Calculated properties

HSE06 gives Ga–Ge–As–Te–S glass (8 at.% Ga, 29 at.% Ge, 7 at.% As, 24.1 at.% Te and 31.9 at.% S) (remark: a learned potential made the glass) a theoretical band gap E_g excluding band-tail states of 1.761 eV.